formula	symmetry	system	functional	result	lab value
Ag2LaGeSi	I4mm, no. 107	+2.4% isotropic strain within the (001) plane	r2SCAN-L	N(E) within ~0.2 eV of E_F 0.288 states/eV per atom; strain energy 8.816 meV per atom; average in-plane stress (tensile positive) 2.884 GPa	-
Pt-Cu compound Pt5Cu	P-6m2, no. 187	-	GAM	N(E) within ~0.2 eV of E_F 1.323 states/eV per atom	-
TiNiCuAl	F-43m	at 4 GPa	hybrid DFT (HSE06)	N(E) within ~0.2 eV of E_F 0.316 states/eV per atom; average Fermi velocity 4.362 10⁵ m/s	-
Cu3AsS4	P-43m, no. 215	uniaxial strain ε = +2% along [110]	WC	N(E) within ~0.2 eV of E_F 0.360 states/eV per atom	-
SrRu2Ga5	Immm	-	DFT (LDA)	N(E) within ~0.2 eV of E_F 0.495 states/eV per atom	-
L12 Pd3Fe	Pm-3m, no. 221	-	DFT-PBEsol	N(E) within ~0.2 eV of E_F 0.888 states/eV per atom; spin polarization around the Fermi energy -51.55 %; largest on-site spin moment 3.324 μ_B	ordered moment 2.73 μB (AuCu3 type, for Fe, literature value, atomic order possibly incomplete)
Zr6MnSn2	P-62m	at 6 GPa	DFT (LDA)	N(E) within ~0.2 eV of E_F 1.082 states/eV per atom	-
Pd-Ag-Zn-Ga compound Pd4Ag2ZnGa	P4/mmm, no. 123	cell parameters taken from Pd4Ag2ZnHg	optB86b-vdW	N(E) within ~0.2 eV of E_F 0.297 states/eV per atom	-